Calculated properties

YMnRu (space group Imma, No. 74) | r2SCAN meta-GGA | NN Mn–Mn separation 2.59 Å | nearest-neighbour Mn–Ru distance 2.69 Å | nearest-neighbour Y–Ru distance 3.08 Å
CdI (space group P-3m1) | r²SCAN+rVV10 | E_form -0.48 eV atom⁻¹
Ni₂SbTe (space group P6̄m2, No. 187) | r2SCAN meta-GGA | principal EFG component Vzz at the Ni site -2.29 ×10²¹ V/m² | asymmetry parameter η of the Ni EFG tensor 0.00 | magnitude of e²qQ/h at the Ni site 8.96 MHz | highest-frequency Ni NQR line 4.48 MHz | principal EFG component Vzz at the Sb site 10.5 ×10²¹ V/m² | asymmetry parameter η of the Sb EFG tensor 0.00
PtAu₅ (space group Cmmm, No. 65) | r2SCAN meta-GGA | stiffness coefficient c44 45.0 GPa | stiffness coefficient c55 29.6 GPa | stiffness coefficient c66 33.6 GPa
Sr₂IrTaO₆ (space group Fm3̄m, No. 225) | r²SCAN+SOC | spin-orbit-induced spin splitting in the valence band 0.00 meV | VB spin-splitting coefficient α 0.00 eV Å | conduction-band spin splitting 0.00 meV | k-linear conduction-band spin-splitting coefficient 0.00 eV Å
NbSe₅ (space group Cmcm, No. 63), ultrathin sheet, number of layers: 2 | DFT-LDA (remark: doubtful) | electron work function 4.49 eV
RuIn2 (space group P4/mmm), neutral In-on-Ru antisite, 24-atom cell, In-rich | r2SCAN meta-GGA | formation energy E_f 1.51 eV
Li₅CrO₄ (space group P2/m, No. 10) | r²SCAN+U | atomic volume 8.1 A^3/atom